DFT results

* Ti-Au-In compound TiAuIn (space group P6_3/mmc, No. 194): r2SCAN electronic DOS at the Fermi energy 0.42 per eV per atom
* Ca2AuAl3 (space group P63/mmc): r2SCAN electronic DOS at the Fermi energy 0.29 per eV per atom
* Cu-Zn-Ga compound Cu3ZnGa (space group Cmcm, No. 63): r2SCAN electronic DOS at the Fermi energy 0.28 per eV per atom
* Ti2Ir5Si (titanium iridium silicide) (space group Pbam, No. 55): r2SCAN electronic DOS at the Fermi energy 0.27 per eV per atom
* Pd-Pt-Zn compound Pd2Pt9Zn (space group P4/mmm, No. 123): r2SCAN electronic DOS at the Fermi energy 1.31 per eV per atom
* La7Fe2Bi3 (space group Cmmm): r2SCAN+rVV10 electronic DOS at the Fermi energy 0.50 per eV per atom
* SmFe4P12 (space group Im-3): r2SCAN electronic DOS at the Fermi energy 0.37 per eV per atom
* Sc-Ga-Al compound Sc5GaAl2 (space group I4/mcm, No. 140): r2SCAN electronic DOS at the Fermi energy 0.90 per eV per atom